Q: What does r2SCAN give for Pd8In2Sn (Immm)?
A: The N_4d(EF) of Pd in states/(eV·Pd atom) is 0.22, the N_5s(EF) of In in states/(eV·In atom) is 0.080, the N_5p(EF) of In in states/(eV·In atom) is 0.33, the N_5s(EF) of Sn in states/(eV·Sn atom) is 0.083 and the N_5p(EF) of Sn in states/(eV·Sn atom) is 0.32.

Task: estimate the r2SCAN result for Sc3Mg2Hf2 (Cmmm).
Answer: N_3d(EF) of Sc in states/(eV·Sc atom) 0.80 and N_5d(EF) of Hf in states/(eV·Hf atom) 0.62

Q: What does r2SCAN give for LaMgGa6 (Pmm2)?
A: The N_5d(EF) of La in states/(eV·La atom) is 0.54, the N_4f(EF) of La in states/(eV·La atom) is 0.13, the N_4s(EF) of Ga in states/(eV·Ga atom) is 0.078 and the N_4p(EF) of Ga in states/(eV·Ga atom) is 0.29.

Q: What does r2SCAN give for MoAlGe (P3_212)?
A: The N_4d(EF) of Mo in states/(eV·Mo atom) is 1.56, the N_3p(EF) of Al in states/(eV·Al atom) is 0.16, the N_4s(EF) of Ge in states/(eV·Ge atom) is 0.029 and the N_4p(EF) of Ge in states/(eV·Ge atom) is 0.12.

Q: What does r2SCAN give for Fe4Co2GeSi (P-4m2)?
A: The N_3d(EF) of Fe in states/(eV·Fe atom) is 0.64, the N_3d(EF) of Co in states/(eV·Co atom) is 0.91, the N_4s(EF) of Ge in states/(eV·Ge atom) is 0.026, the N_4p(EF) of Ge in states/(eV·Ge atom) is 0.20 and the N_3p(EF) of Si in states/(eV·Si atom) is 0.20.

Q: What does r2SCAN+rVV10 give for Ba4Sb2F (I4/mmm)?
A: The N_5d(EF) of Ba in states/(eV·Ba atom) is 1.14, the N_5s(EF) of Sb in states/(eV·Sb atom) is 0.007, the N_5p(EF) of Sb in states/(eV·Sb atom) is 0.084 and the N_2p(EF) of F in states/(eV·F atom) is 0.036.

Q: What does r2SCAN give for Ba2Pt3Sn5 (Ibam)?
A: The N_5d(EF) of Ba in states/(eV·Ba atom) is 0.38, the N_5d(EF) of Pt in states/(eV·Pt atom) is 0.22, the N_5s(EF) of Sn in states/(eV·Sn atom) is 0.049 and the N_5p(EF) of Sn in states/(eV·Sn atom) is 0.33.

Q: What does r2SCAN give for La3Ir4Al7 (C2/m)?
A: The N_5d(EF) of La in states/(eV·La atom) is 0.60, the N_4f(EF) of La in states/(eV·La atom) is 0.072, the N_5d(EF) of Ir in states/(eV·Ir atom) is 0.39 and the N_3p(EF) of Al in states/(eV·Al atom) is 0.35.

Task: estimate the r2SCAN result for BaPt4Ga6 (P-6m2).
Answer: N_5d(EF) of Ba in states/(eV·Ba atom) 0.31, N_5d(EF) of Pt in states/(eV·Pt atom) 0.27, N_4s(EF) of Ga in states/(eV·Ga atom) 0.091 and N_4p(EF) of Ga in states/(eV·Ga atom) 0.30

Q: What does r2SCAN give for CaRu2SiP (I4mm)?
A: The N_3d(EF) of Ca in states/(eV·Ca atom) is 0.42, the N_4d(EF) of Ru in states/(eV·Ru atom) is 0.69, the N_3p(EF) of Si in states/(eV·Si atom) is 0.22 and the N_3p(EF) of P in states/(eV·P atom) is 0.22.

Q: What does r2SCAN give for Sr8Pd2Pt (C2/m)?
A: The N_4d(EF) of Sr in states/(eV·Sr atom) is 0.47, the N_4d(EF) of Pd in states/(eV·Pd atom) is 0.055 and the N_5d(EF) of Pt in states/(eV·Pt atom) is 0.047.

Task: estimate the r2SCAN result for Zr2RhZn (P4/mmm).
Answer: N_4d(EF) of Zr in states/(eV·Zr atom) 0.77, N_4d(EF) of Rh in states/(eV·Rh atom) 0.54 and N_3d(EF) of Zn in states/(eV·Zn atom) 0.012

Q: What does r2SCAN give for TiPtGa (P6_3/mmc)?
A: The N_3d(EF) of Ti in states/(eV·Ti atom) is 0.82, the N_5d(EF) of Pt in states/(eV·Pt atom) is 0.19, the N_4s(EF) of Ga in states/(eV·Ga atom) is 0.017 and the N_4p(EF) of Ga in states/(eV·Ga atom) is 0.19.

Task: estimate the r2SCAN result for Zr6NbAu (I4/mmm).
Answer: N_4d(EF) of Zr in states/(eV·Zr atom) 0.92, N_4d(EF) of Nb in states/(eV·Nb atom) 1.62 and N_5d(EF) of Au in states/(eV·Au atom) 0.14

Q: What does r2SCAN give for Mg8AuAl2 (Immm)?
A: The N_5d(EF) of Au in states/(eV·Au atom) is 0.037 and the N_3p(EF) of Al in states/(eV·Al atom) is 0.53.

Task: estimate the r2SCAN result for Y3MgFe (C2/m).
Answer: N_4d(EF) of Y in states/(eV·Y atom) 0.90 and N_3d(EF) of Fe in states/(eV·Fe atom) 0.39